DFT results

formula & space group & case & functional & remark & result \\
\hline
Cs2NaAgF6 & Fm-3m & - & r²SCAN & - & theoretical minimum direct band gap 1.35 eV \\
GaAu$_5$Mg & P4/mmm, tetragonal & - & r²SCAN & - & CIELAB lightness L* 91; CIE 1976 a* coordinate -2; b* 11; chroma C* 11 \\
Co$_2$MnMg & P4/mmm, tetragonal & -0.75% biaxial strain in the (001) plane & GGA-PBEsol & - & electronic density of states near the Fermi level (within about 0.2 eV) 0.751 states/eV per atom; mean Fermi velocity ⟨v$_F$⟩ 2.134 10⁵ m/s; spin polarisation near the Fermi level 63.39 %; maximum spin magnetic moment on a single atom 1.942 μ_B; strain energy per atom 0.954 meV per atom; avg. in-plane stress (+ = tension) -1.677 GPa \\
Ti6VBi & Amm2 & - & r²SCAN & - & principal EFG component V$_{zz}$ at the V site -2.77 ×10²¹ V/m²; η$_Q$(V) 0.53; unsigned quadrupole coupling constant (QCC) of V 3.48 MHz; highest pure quadrupole resonance frequency of vanadium 0.724 MHz; principal EFG component V$_{zz}$ at the Bi site -4.19 ×10²¹ V/m²; η$_Q$(Bi) 0.54 \\
Ga$_4$CdAs$_4$Se & R3m, rhombohedral & F incorporated on the Se sublattice (F$_{\mathrm{Se}}$) & r²SCAN with HSE06 band edges & further charges may be stable & 0–0 transition energy for hole capture starting from charge state -1 0.61 eV; Franck–Condon shift for hole capture at charge -1 0.22 eV; avg. phonon energy (h⁺ capture at q = -1) 22 meV; lower-bound estimate of the Huang–Rhys parameter S for hole trapping in charge state -1 10.3; ΔE$_b$ (classical, nonradiative hole capture, q = -1) 0.17 eV; peak photon energy emitted if hole capture by the -1 charge state is radiative 0.39 eV \\
In$_2$Pd$_2$Mg$_3$ & R-3m, rhombohedral & - & r²SCAN & - & partial DOS of Pd 4d states at E$_F$ per eV and Pd atom 0.12; partial DOS of In 5s states at E$_F$ per eV and In atom 0.071; partial DOS of In 5p states at E$_F$ per eV and In atom 0.51 \\
Hf$_3$Si$_2$ (111)/cubic La$_2$O$_3$ (110) & - & - & r²SCAN+rVV10 & this method failed a lab check: work of separation & ideal work of separation (W$_{sep}$) 1.59 J/m² \\
As$_2$Te$_2$Se & R-3m, rhombohedral & - & r²SCAN and r²SCAN+rVV10 & - & optical dielectric constant 34.0; ionic dielectric constant 185; index of refraction 5.83; birefringence magnitude 2.070; sub-bandgap reflectance 0.500; optical polarizability 29.2 Å³ per formula unit \\